Calculated properties

| Crystal | Symmetry | Functional | Result |
|---|---|---|---|
| tetragonal WTa2 | I4/mmm, #139 | PET-OMat-S (machine-learned potential) | unit cell volume (Z = 2) 104.9 Å³; volume per atom 17.48 Å³ |
| monoclinic LaCoSi | P21/c, #14 | DFT-r2SCAN | unit cell volume (12 atoms) 235.2 Å³ |
| tetragonal Cu4HfTe4 | I-42m, #121 | DFT-r2SCAN | unit cell volume 444.1 Å³; number of formula units Z 2; volume per atom 24.67 Å³ |
| TiCoSi | F-43m | DFT (LDA) | unit cell volume 163.5 Å³; number of atoms in the cell 12 |
| chalcopyrite zinc tin phosphide | I-42d, #122 | GAM | unit cell volume (Z = 4) 372.1 Å³ |
| Cs2RbHgH5 | I4/mcm | DFT-r2SCAN | unit cell volume (36 atoms) 863.6 Å³ |
| Na4HgP2 | R-3m | DFT-HSE06 | unit cell volume (hexagonal axes, Z = 3) 554.2 Å³; volume per atom 26.39 Å³ |
| monoclinic MgPb4S3Se2 | Cm, #8 | PET-OMAD-S (machine-learned potential) | unit cell volume (20 atoms) 503.7 Å³ |